VS3 (P21/m)
functional: r²SCAN+rVV10
3d-projected electron count per V site in the occupied bands: 3.7
occupied V 3d band centre relative to the VBM: -2.39 eV
3p-projected electron count per S site in the occupied bands: 4.3
occupied S 3p band centre relative to the VBM: -4.01 eV

CaPb3Br8 (R-3m)
functional: r²SCAN shifted to the HSE06 gap+SOC
n(E ⊥ c) at 589 nm: 2.31
index of refraction for c-polarized light (589 nm): 2.22

Pr6N3S4Cl (Pnma)
functional: r2SCAN meta-GGA
nearest-neighbour Pr–N distance: 2.21 Å
nearest-neighbour Pr–S distance: 2.76 Å
nearest-neighbour Pr–Cl distance: 3.03 Å

LaMg4Al2 (Cmmm)
functional: r2SCAN meta-GGA
remark: metallic, and in good metals electrons carry most of the heat
Pugh's ratio B/G: 1.56
longitudinal speed of sound: 5.60 km s⁻¹
transverse sound velocity: 3.29 km s⁻¹
average speed of sound: 3.65 km s⁻¹
θD: 378 K
minimum lattice thermal conductivity κ_min: 0.82 W m-1 K-1

Ba6PN2F3 (C2/m)
functional: r²SCAN+rVV10 shifted to the HSE06 gap
refractive index (589 nm, nearly ⊥ ab plane): 2.58
n (E ∥ b, λ = 589 nm): 2.78
principal refractive index at 589 nm (6° from a): 2.84

C12H14Cl2N2O2 (C2/c)
functional: r²SCAN+rVV10
effective electron mass at 8° to the ab-plane normal: 1.7 m0
me* at 8° from a: 2.4 m0
effective electron mass in the b direction: 9.0 m0

Ag2In2Se3S (C2), Sn on In's site, in the growth that favours it most
functional: r²SCAN+rVV10 with HSE06 band edges
defect formation energy at mid-gap: 0.25 eV

Sc3TiCu2 (P4mm)
functional: r2SCAN meta-GGA
calculated bandgap: 0.00 eV

FeNiIrZn (I-4m2)
functional: r2SCAN meta-GGA
mean Bader charge on iron atoms: 0.68 e
mean Bader charge on nickel atoms: -0.03 e
mean Bader charge on iridium atoms: -1.05 e
mean Bader charge on zinc atoms: 0.41 e

edgarbaileyite (Hg6Si2O7), nitrogen dopant on an oxygen site, Wyckoff position 4i (0.19, 0, 0.88), chemical potentials set by the decomposition products
functional: r²SCAN with HSE06 band edges
defect formation energy at mid-gap: 4.09 eV

YMnO3 (P63cm), at 600 K
functional: r²SCAN+U
lattice contribution to the thermal conductivity parallel to a: 4.4 W m-1 K-1
b-axis lattice thermal conductivity: 4.4 W m-1 K-1
κL along c: 6.5 W m-1 K-1

CaZnHf2N4 (Cmcm)
functional: r2SCAN meta-GGA
stiffness matrix element C11: 419 GPa
stiffness matrix element C12: 70.2 GPa
stiffness matrix element C13: 75.1 GPa
stiffness matrix element C22: 351 GPa
stiffness matrix element C23: 84.5 GPa
stiffness matrix element C33: 319 GPa

Nb6Mg3Ag (Amm2)
functional: vdW-DF2
remark: doubtful: it includes the strain energy of another functional's geometry
formation enthalpy: 0.14 eV/atom

Cu5ZnGa2 (P4/mmm)
functional: r2SCAN meta-GGA
stiffness matrix element C11: 241 GPa
stiffness matrix element C12: 44.7 GPa
stiffness matrix element C13: 134 GPa
stiffness matrix element C33: 152 GPa
stiffness matrix element C44: 96.9 GPa
stiffness matrix element C66: 5.1 GPa

Rb2MnCl4 (I4/mmm)
functional: r²SCAN+U+rVV10
magnetic moment: 0.00 μB per atom

Cs4HfS4 (I-42m)
functional: r2SCAN meta-GGA
r²SCAN bandgap excluding SOC: 3.42 eV